Simulation summary

Task: estimate the HSE06 + spin-orbit coupling result for electrons in the conduction band of BaZnBO₃F (P6̄).
Answer: Seebeck coefficient at 600 K (doping 1e+18 per cm³) -492 μV/K, Seebeck coefficient at 600 K (doping 1e+19 per cm³) -297 μV/K and Seebeck coefficient at 600 K (doping 1e+20 per cm³) -123 μV/K

Q: What does HSE06 + spin-orbit coupling give for electrons in the conduction band of NaCl-type SrTe?
A: The Seebeck coefficient at 600 K (doping 1e+18 per cm³) is -567 μV/K, the Seebeck coefficient at 600 K (doping 1e+19 per cm³) is -370 μV/K, the Seebeck coefficient at 600 K (doping 1e+20 per cm³) is -183 μV/K and the Seebeck coefficient at 600 K (doping 1e+21 per cm³) is -54 μV/K.

Task: estimate the HSE06 + spin-orbit coupling result for hole transport in In₂Ba₃O₆ (I4/mmm).
Answer: Seebeck coefficient at 600 K (doping 1e+18 per cm³) 641 μV/K, Seebeck coefficient at 600 K (doping 1e+19 per cm³) 443 μV/K, Seebeck coefficient at 600 K (doping 1e+20 per cm³) 247 μV/K and Seebeck coefficient at 600 K (doping 1e+21 per cm³) 73 μV/K

Q: What does HSE06 + spin-orbit coupling give for electrons in BiInS (C2/m)?
A: The Seebeck coefficient at 600 K (doping 1e+18 per cm³) is -300 μV/K, the Seebeck coefficient at 600 K (doping 1e+19 per cm³) is -221 μV/K and the Seebeck coefficient at 600 K (doping 1e+20 per cm³) is -83 μV/K.

Task: estimate the HSE06 + spin-orbit coupling result for electrons in the conduction band of CaSeO₄ (Cmce).
Answer: Seebeck coefficient at 600 K (doping 1e+18 per cm³) -505 μV/K, Seebeck coefficient at 600 K (doping 1e+19 per cm³) -310 μV/K and Seebeck coefficient at 600 K (doping 1e+20 per cm³) -134 μV/K

Q: What does HSE06 + spin-orbit coupling give for hole transport in Ga₃ScN₄ (Cm)?
A: The Seebeck coefficient at 600 K (doping 1e+18 per cm³) is 764 μV/K, the Seebeck coefficient at 600 K (doping 1e+19 per cm³) is 566 μV/K, the Seebeck coefficient at 600 K (doping 1e+20 per cm³) is 368 μV/K and the Seebeck coefficient at 600 K (doping 1e+21 per cm³) is 179 μV/K.

Q: What does r²SCAN + spin-orbit coupling give for hole transport in Cu₂GeO₃ (Cc) (remark: The undoped crystal's own electrons and holes change the coefficient by 10 μV/K or more up to 10¹⁸ per cm³ at 300 K, up to 10²⁰ at 600 K and up to 10²¹ at 900 K, and the second set's often at heavier doping and lower temperature too. Those values, of which some even have their sign reversed, hang on the gap, and on giving electrons and holes the same relaxation time. r2SCAN usually makes a gap too narrow. HSE06 gives these bands a gap of 1.53 eV)?
A: The Seebeck coefficient at 600 K (doping 1e+18 per cm³) is -239 μV/K, the Seebeck coefficient at 600 K (doping 1e+19 per cm³) is -176 μV/K, the Seebeck coefficient at 600 K (doping 1e+20 per cm³) is 298 μV/K and the Seebeck coefficient at 600 K (doping 1e+21 per cm³) is 193 μV/K.

Q: What does HSE06 give for electrons in Ba2PrSbO6 (Fm-3m)?
A: The Seebeck coefficient at 600 K (doping 1e+18 per cm³) is -462 μV/K, the Seebeck coefficient at 600 K (doping 1e+19 per cm³) is -270 μV/K, the Seebeck coefficient at 600 K (doping 1e+20 per cm³) is -126 μV/K and the Seebeck coefficient at 600 K (doping 1e+21 per cm³) is -80 μV/K.

Task: estimate the r²SCAN + spin-orbit coupling result for electrons in BaAu2 (P6/mmm) (remark: The undoped crystal's own electrons and holes change the coefficient by 10 μV/K or more up to 10²¹ per cm³ at 300 K, up to 10²¹ at 600 K and up to 10²¹ at 900 K, and the second set's often at heavier doping and lower temperature too. Those values hang on the overlap, and on giving electrons and holes the same relaxation time. r2SCAN can close a real gap. HSE06 gives these bands no gap).
Answer: Seebeck coefficient at 600 K (doping 1e+18 per cm³) -13 μV/K, Seebeck coefficient at 600 K (doping 1e+19 per cm³) -13 μV/K, Seebeck coefficient at 600 K (doping 1e+20 per cm³) -13 μV/K and Seebeck coefficient at 600 K (doping 1e+21 per cm³) -12 μV/K

Q: What does r²SCAN + spin-orbit coupling give for electrons in the conduction band of Ba₃Si₄P₆ (P2₁/m) (remark: The undoped crystal's own electrons and holes change the coefficient by 10 μV/K or more up to 10¹⁸ per cm³ at 900 K, and the second set's often at heavier doping and lower temperature too. Those values hang on the gap, and on giving electrons and holes the same relaxation time. r2SCAN usually makes a gap too narrow. HSE06 gives these bands a gap of 1.08 eV)?
A: The Seebeck coefficient at 600 K (doping 1e+18 per cm³) is -541 μV/K, the Seebeck coefficient at 600 K (doping 1e+19 per cm³) is -347 μV/K, the Seebeck coefficient at 600 K (doping 1e+20 per cm³) is -166 μV/K and the Seebeck coefficient at 600 K (doping 1e+21 per cm³) is -44 μV/K.

Task: estimate the HSE06 + spin-orbit coupling result for electrons in Cu2MgSiSe4 (Pmn21).
Answer: Seebeck coefficient at 600 K (doping 1e+18 per cm³) -370 μV/K, Seebeck coefficient at 600 K (doping 1e+19 per cm³) -185 μV/K and Seebeck coefficient at 600 K (doping 1e+20 per cm³) -88 μV/K

Q: What does HSE06 + spin-orbit coupling give for electrons in the conduction band of BiCa₂Ba₂AsO (I4mm)?
A: The Seebeck coefficient at 600 K (doping 1e+18 per cm³) is -332 μV/K, the Seebeck coefficient at 600 K (doping 1e+19 per cm³) is -228 μV/K and the Seebeck coefficient at 600 K (doping 1e+20 per cm³) is -88 μV/K.

Task: estimate the HSE06 + spin-orbit coupling result for electrons in the conduction band of Al₂Te₅ (I4/m).
Answer: Seebeck coefficient at 600 K (doping 1e+18 per cm³) -577 μV/K, Seebeck coefficient at 600 K (doping 1e+19 per cm³) -384 μV/K, Seebeck coefficient at 600 K (doping 1e+20 per cm³) -219 μV/K and Seebeck coefficient at 600 K (doping 1e+21 per cm³) -106 μV/K

Q: What does r²SCAN + spin-orbit coupling give for hole transport in HgAg₂SiTe₃Se (Cm) (remark: The undoped crystal's own electrons and holes change the coefficient by 10 μV/K or more up to 10¹⁸ per cm³ at 600 K and up to 10¹⁹ at 900 K, and the second set's often at heavier doping and lower temperature too. Those values, of which some even have their sign reversed, hang on the gap, and on giving electrons and holes the same relaxation time. r2SCAN usually makes a gap too narrow. HSE06 gives these bands a gap of 0.83 eV)?
A: The Seebeck coefficient at 600 K (doping 1e+18 per cm³) is 378 μV/K, the Seebeck coefficient at 600 K (doping 1e+19 per cm³) is 320 μV/K, the Seebeck coefficient at 600 K (doping 1e+20 per cm³) is 173 μV/K and the Seebeck coefficient at 600 K (doping 1e+21 per cm³) is 83 μV/K.

Q: What does HSE06 + spin-orbit coupling give for holes in Sc2GaF9 (P-3m1)?
A: The Seebeck coefficient at 600 K (doping 1e+18 per cm³) is 863 μV/K, the Seebeck coefficient at 600 K (doping 1e+19 per cm³) is 665 μV/K, the Seebeck coefficient at 600 K (doping 1e+20 per cm³) is 467 μV/K and the Seebeck coefficient at 600 K (doping 1e+21 per cm³) is 268 μV/K.

Task: estimate the r²SCAN + spin-orbit coupling result for holes in Sr2InGaS5 (Cmc21).
Answer: Seebeck coefficient at 600 K (doping 1e+18 per cm³) 726 μV/K, Seebeck coefficient at 600 K (doping 1e+19 per cm³) 528 μV/K, Seebeck coefficient at 600 K (doping 1e+20 per cm³) 333 μV/K and Seebeck coefficient at 600 K (doping 1e+21 per cm³) 162 μV/K

Q: What does r²SCAN + spin-orbit coupling give for hole transport in high-pressure clinoenstatite (MgSiO₃) (C2/c)?
A: The Seebeck coefficient at 600 K (doping 1e+18 per cm³) is 785 μV/K, the Seebeck coefficient at 600 K (doping 1e+19 per cm³) is 587 μV/K, the Seebeck coefficient at 600 K (doping 1e+20 per cm³) is 389 μV/K and the Seebeck coefficient at 600 K (doping 1e+21 per cm³) is 193 μV/K.

Q: What does r²SCAN + spin-orbit coupling give for electrons in the conduction band of 2H-WS₂ (P6₃/mmc) (remark: The undoped crystal's own electrons and holes change the coefficient by 10 μV/K or more up to 10¹⁸ per cm³ at 900 K, and the second set's often at heavier doping and lower temperature too. Those values hang on the gap, and on giving electrons and holes the same relaxation time. r2SCAN usually makes a gap too narrow. HSE06 gives these bands a gap of 1.51 eV)?
A: The Seebeck coefficient at 600 K (doping 1e+18 per cm³) is -684 μV/K, the Seebeck coefficient at 600 K (doping 1e+19 per cm³) is -486 μV/K, the Seebeck coefficient at 600 K (doping 1e+20 per cm³) is -293 μV/K and the Seebeck coefficient at 600 K (doping 1e+21 per cm³) is -129 μV/K.

Task: estimate the r²SCAN + spin-orbit coupling result for holes in Ca3Zr2O7 (Cmcm).
Answer: Seebeck coefficient at 600 K (doping 1e+18 per cm³) 780 μV/K, Seebeck coefficient at 600 K (doping 1e+19 per cm³) 582 μV/K, Seebeck coefficient at 600 K (doping 1e+20 per cm³) 385 μV/K and Seebeck coefficient at 600 K (doping 1e+21 per cm³) 197 μV/K

Q: What does HSE06 + spin-orbit coupling give for electrons in BaLaAuSeS2 (Cmcm)?
A: The Seebeck coefficient at 600 K (doping 1e+18 per cm³) is -614 μV/K, the Seebeck coefficient at 600 K (doping 1e+19 per cm³) is -417 μV/K, the Seebeck coefficient at 600 K (doping 1e+20 per cm³) is -225 μV/K and the Seebeck coefficient at 600 K (doping 1e+21 per cm³) is -79 μV/K.

Q: What does HSE06 + spin-orbit coupling give for electrons in the conduction band of TaS₅ (P2₁/m)?
A: The Seebeck coefficient at 600 K (doping 1e+18 per cm³) is -12 μV/K, the Seebeck coefficient at 600 K (doping 1e+19 per cm³) is -12 μV/K and the Seebeck coefficient at 600 K (doping 1e+20 per cm³) is -12 μV/K.

Q: What does r²SCAN + spin-orbit coupling give for electrons in the conduction band of SnZnYb (P6₃mc) (remark: The undoped crystal's own electrons and holes change the coefficient by 10 μV/K or more up to 10²¹ per cm³ at 300 K, up to 10²¹ at 600 K and up to 10²¹ at 900 K, and the second set's often at heavier doping and lower temperature too. Those values hang on the overlap, and on giving electrons and holes the same relaxation time. r2SCAN can close a real gap)?
A: The Seebeck coefficient at 600 K (doping 1e+18 per cm³) is -68 μV/K, the Seebeck coefficient at 600 K (doping 1e+19 per cm³) is -67 μV/K, the Seebeck coefficient at 600 K (doping 1e+20 per cm³) is -67 μV/K and the Seebeck coefficient at 600 K (doping 1e+21 per cm³) is -60 μV/K.

Q: What does r²SCAN + spin-orbit coupling give for holes in AlSiP (P3m1)?
A: The Seebeck coefficient at 600 K (doping 1e+18 per cm³) is 619 μV/K, the Seebeck coefficient at 600 K (doping 1e+19 per cm³) is 421 μV/K, the Seebeck coefficient at 600 K (doping 1e+20 per cm³) is 231 μV/K and the Seebeck coefficient at 600 K (doping 1e+21 per cm³) is 83 μV/K.

Task: estimate the HSE06 + spin-orbit coupling result for holes in LaF3 (P63cm).
Answer: Seebeck coefficient at 600 K (doping 1e+18 per cm³) 734 μV/K, Seebeck coefficient at 600 K (doping 1e+19 per cm³) 536 μV/K, Seebeck coefficient at 600 K (doping 1e+20 per cm³) 340 μV/K and Seebeck coefficient at 600 K (doping 1e+21 per cm³) 166 μV/K